{"compound": "zinc blende GaAs", "system": "In_Ga-Si_Ga complex", "method": "r²SCAN", "lowest energy found at a separation of 5.67 Å relative to the nearest-neighbor pair (charge state +1) [eV]": 0.03}
{"compound": "monoclinic HfO2", "space_group": "P21/c", "system": "Sc_Hf-V_O complex", "method": "r²SCAN", "lowest energy found at a separation of 4.87 Å relative to the nearest-neighbor pair (charge state +1) [eV]": 0.51, "lowest energy found at a separation of 4.98 Å relative to the nearest-neighbor pair (charge state +1) [eV]": 0.54}
{"compound": "2H-MoS2", "space_group": "P63/mmc", "system": "Cl on S's site next to Re on Mo's site", "method": "r²SCAN", "lowest energy found at a separation of 3.98 Å relative to the nearest-neighbor pair (charge state +2) [eV]": -0.33, "lowest energy found at a separation of 4.61 Å relative to the nearest-neighbor pair (charge state +2) [eV]": -0.60, "lowest energy found at a separation of 5.08 Å relative to the nearest-neighbor pair (charge state +2) [eV]": -0.35}
{"compound": "wurtzite BeO", "space_group": "P63mc", "system": "B on Be's site next to a vacancy of Be", "method": "r²SCAN", "lowest energy found at a separation of 3.8 Å relative to the nearest-neighbor pair (charge state -1) [eV]": 0.52}
{"compound": "low quartz (SiO2)", "system": "As_Si-N_O complex", "method": "r²SCAN", "lowest energy found at a separation of 3.53 Å relative to the nearest-neighbor pair (charge state 0) [eV]": 1.66, "lowest energy found at a separation of 3.62 Å relative to the nearest-neighbor pair (charge state 0) [eV]": 1.90}
{"compound": "beta-Ga2O3", "space_group": "C2/m", "system": "F_O-Zn_Ga complex", "method": "r²SCAN", "lowest energy found at a separation of 3.3 Å relative to the nearest-neighbor pair (charge state 0) [eV]": 0.52, "lowest energy found at a separation of 3.55 Å relative to the nearest-neighbor pair (charge state 0) [eV]": 0.53, "lowest energy found at a separation of 4.29 Å relative to the nearest-neighbor pair (charge state 0) [eV]": 0.46, "lowest energy found at a separation of 4.49 Å relative to the nearest-neighbor pair (charge state 0) [eV]": 0.54}
{"compound": "wurtzite ZnO", "space_group": "P63mc", "system": "Ga on Zn's site next to S on O's site", "method": "r²SCAN", "lowest energy found at a separation of 3.23 Å relative to the nearest-neighbor pair (charge state +1) [eV]": -0.11, "lowest energy found at a separation of 3.79 Å relative to the nearest-neighbor pair (charge state +1) [eV]": -0.19, "lowest energy found at a separation of 4.57 Å relative to the nearest-neighbor pair (charge state +1) [eV]": -0.21}
{"compound": "rhombohedral perovskite LaAlO3", "system": "Ca_La-F_O complex", "method": "r²SCAN", "lowest energy found at a separation of 4.56 Å relative to the nearest-neighbor pair (charge state 0) [eV]": 0.12, "lowest energy found at a separation of 4.64 Å relative to the nearest-neighbor pair (charge state 0) [eV]": 0.11, "lowest energy found at a separation of 4.65 Å relative to the nearest-neighbor pair (charge state 0) [eV]": 0.12, "lowest energy found at a separation of 4.74 Å relative to the nearest-neighbor pair (charge state 0) [eV]": 0.10}
{"compound": "Si-I", "system": "Sn_Si-Zn_Si complex", "method": "r²SCAN", "lowest energy found at a separation of 3.85 Å relative to the nearest-neighbor pair (charge state -2) [eV]": 0.01, "lowest energy found at a separation of 4.52 Å relative to the nearest-neighbor pair (charge state -2) [eV]": -0.05, "lowest energy found at a separation of 5.45 Å relative to the nearest-neighbor pair (charge state -2) [eV]": -0.02}
{"compound": "4H-SiC", "system": "P_Si-S_C complex", "method": "r²SCAN", "lowest energy found at a separation of 3.61 Å relative to the nearest-neighbor pair (charge state +3) [eV]": -0.59}
{"compound": "corundum (Al2O3)", "system": "Mg_Al-V_O complex", "method": "r²SCAN", "lowest energy found at a separation of 3.22 Å relative to the nearest-neighbor pair (charge state +1) [eV]": 0.48, "lowest energy found at a separation of 3.43 Å relative to the nearest-neighbor pair (charge state +1) [eV]": 0.48, "lowest energy found at a separation of 3.56 Å relative to the nearest-neighbor pair (charge state +1) [eV]": 0.46, "lowest energy found at a separation of 3.86 Å relative to the nearest-neighbor pair (charge state +1) [eV]": 0.32, "lowest energy found at a separation of 4.16 Å relative to the nearest-neighbor pair (charge state +1) [eV]": 0.23, "lowest energy found at a separation of 4.33 Å relative to the nearest-neighbor pair (charge state +1) [eV]": 0.38}